DFT results

compound & space group & experiment & method & remark & heat of formation [eV per atom] \\
\hline
Pt7Ni4 & P-1 & - & DFT-PBEsol & - & 0.0 \\
MgIn3Ga2O8 & Imm2 & - & BLYP & doubtful: it includes the strain energy of another functional's geometry & -1.7 \\
CsK2Cu3P2 & R-3m & - & r2SCAN+rVV10 & - & -0.4 \\
TiFeCo2 & P4/mmm & - & DFT-r2SCAN & - & -0.3 \\
AlN & R3m & AlN (hexagonal, P63mc): formation enthalpy -318 kJ/mol, or -1.65 eV/atom (298.15 K) & DFT-r2SCAN & - & -1.6 \\
WTaRh6 & P-6m2 & - & optB88-vdW & doubtful: it includes the strain energy of another functional's geometry & -0.4 \\
Ga5AlP5As & P3m1 & - & PET-MAD-S 1.6 (machine-learned potential) & - & -0.5 \\
Ca3Cu7Ge4 & Imm2 & - & DFT-r2SCAN & - & -0.3 \\